First-principles data

Compound & Symmetry & System & Method & Result & observed \\
\hline
dipotassium oxide (K2O) & Pnma, no. 62 & - & r2SCAN, harmonic, at constant volume & harmonic heat capacity at 298 K by r2SCAN 70.2 J/(mol K) & K2O (Fm-3m): heat capacity = 74.42 J/(mol K) (298 K) \\
Na3MnPu2Te6 & C2/m & - & r2SCAN+rVV10 & energy above hull 30 meV/atom; cohesive energy 3.57 eV/atom; states at Fermi level 0.49 per eV per atom; unenhanced Sommerfeld coefficient 13.9 mJ/(mol K²); density 6.24 g/cm³; formation energy with spin-orbit coupling -1.119 eV/atom & - \\
(0001)-oriented FeCu$_{2}$Al$_{4}$ surface & R$\bar{3}$m, no. 166 & 13.2 Å thick film & PBEsol+DMFT & electronic heat capacity coefficient γ 15.484 mJ/(mol K²) & - \\
ScZr$_{5}$In$_{3}$ & P6$_{3}$/mcm, no. 193 & - & r2SCAN meta-GGA & energy above hull 25 meV/atom; cohesive energy 4.76 eV/atom; states at Fermi level 0.82 per eV per atom; unenhanced Sommerfeld coefficient 17.37 mJ/(mol K²); density 6.94 g/cm³ & - \\
Ti$_{2}$TaMo & F$\bar{4}$3m, no. 216 & - & r2SCAN meta-GGA & energy above hull 56 meV/atom; cohesive energy 5.78 eV/atom; states at Fermi level 0.99 per eV per atom; unenhanced Sommerfeld coefficient 9.32 mJ/(mol K²); density 9.18 g/cm³; formation energy with spin-orbit coupling -0.045 eV/atom & - \\
RhPdAl & I4mm, no. 107 & - & r2SCAN meta-GGA & energy above hull 84 meV/atom; cohesive energy 5.10 eV/atom; states at Fermi level 0.47 per eV per atom; unenhanced Sommerfeld coefficient 3.33 mJ/(mol K²); density 9.39 g/cm³ & - \\
CrAl5 & P-62m & - & PBEsol+DMFT & electronic heat capacity coefficient γ 28.512 mJ/(mol K²) & - \\
HfRhPtGa & I$\bar{4}$m2, no. 119 & - & PBEsol+DMFT & electronic heat capacity coefficient γ 1.124 mJ/(mol K²) & - \\